Computed values

NiPtBa2 (R3m, No. 160) was studied in HSE06 hybrid DFT, where its total magnetic moment per formula unit equals 0.19 μB.
Within r2SCAN meta-GGA, Au6Cu7 (R-3m, No. 166) is found to have a total spin moment of 0.00 μB/formula unit.
Within vdW-DF3-opt2, MgSeO3 (R-3, No. 148) is found to have a total spin moment of 0.00 μB per formula unit.
Within r2SCAN+rVV10, YNaI3 (P-6c2, No. 188) is found to have a total magnetic moment per formula unit of 0.00 μB.
HfYN (R-3m, No. 166) was studied in r2SCAN meta-GGA, where its total spin moment equals 0.00 μB per formula unit.
NbBa2O2F5 (Cc, No. 9) was studied in r2SCAN meta-GGA, where its net magnetisation equals 0.00 μB per formula unit.
FeVSb (F-43m, No. 216) was studied in r2SCAN+rVV10, where its magnetic moment equals 0.00 μB per formula unit.
Within r2SCAN meta-GGA, BiPdGd (F-43m, No. 216) is found to have a magnetic moment of 0.00 μB/formula unit.
Within r2SCAN meta-GGA, BaCuSb2 (P4/nmm) is found to have a total spin moment of 0.00 μB per formula unit.
Al3Cr4Ti2C3 (C2/c, No. 15) was studied in r2SCAN meta-GGA, where its total magnetic moment equals 0.00 μB per formula unit.
Hg2SO3F4 (P21/c) was studied in HSEsol, where its total spin moment equals 0.00 μB per formula unit.
Mn2CrCl6 (C2/m, No. 12) was studied in DFT-LDA (remark: other calculations of this phase find no net moment), where its total magnetization per formula unit equals 13.98 Bohr magnetons.
V2O5 (Fdd2, No. 43) was studied in r2SCAN+U, where its net magnetic moment equals 0.00 μB per formula unit.
Within r2SCAN+rVV10, Pt2Ba2BCl2 (I4/mmm, No. 139) is found to have a net moment per formula unit of 0.00 μB.
CuSeO4·H2O (P-1) was studied in r2SCAN meta-GGA, where its magnetic moment equals 0.00 μB/formula unit.
Within r2SCAN meta-GGA, Zr3O3N2 (P-1, No. 2) is found to have a magnetic moment per formula unit of 0.00 μB.